- Pt(100) on top of NbB(111): r²SCAN+rVV10 interfacial work of separation 5.52 J/m^2, shortest interatomic distance across the interface 2.07 Å, interfacial contact potential 1.59 eV
- Sb(0001) in contact with YF₃(001): r²SCAN+rVV10 (remark: this method failed a lab check: a work of adhesion's change between two substrates) interfacial work of separation 0.32 J/m^2, work of adhesion (limited to the metal's work of cohesion) 0.32 J/m^2
- P42/mnm MgF2(100) on I41/a NbO2(100): r²SCAN+rVV10 interfacial work of separation 0.937 J/m^2, shortest interatomic distance across the interface 1.96 Å, interface dipole potential 0.647 eV
- NiAl(110) in contact with Al-terminated V₂AlC(0001): r²SCAN+rVV10 interfacial work of separation 3.08 J/m^2, work of adhesion (limited to the metal's work of cohesion) 3.08 J/m^2, wetting angle θ 57 °, vertical distance across the interface 2.16 Å